HfO2 (Pca21), Sc on Hf's site next to Sr on Hf's site
functional: HSE
complex binding energy (positive if bound) for Fermi level in the middle of the gap: -0.29 eV
complex binding energy (positive if bound) for Fermi level at the conduction band minimum: -0.29 eV
complex binding energy (positive if bound) for neutral defects: 0.68 eV

SrAcB12 (Fm-3m)
functional: r²SCAN
electronic density of states at the Fermi level N(E<sub>F</sub>): 0.068 per eV per atom